Calculated properties

Crystal, Theory, Binding energy [meV/Å²], Spacing [Å], Interface dipole [eV]
MoSeS on WSeS, r2SCAN+rVV10, 17.54, 3.376, 0.049
PtSe₂/phosphorene vdW heterojunction, r2SCAN+rVV10, 18.5, 3.38, 0.0390
GeH/PbBi₂Te₄ vdW heterojunction, r2SCAN+rVV10, 8.48, 2.88, -0.0109
LaOBr/HfS₂ vdW heterojunction, r2SCAN+rVV10, 11.5, 3.39, -0.0764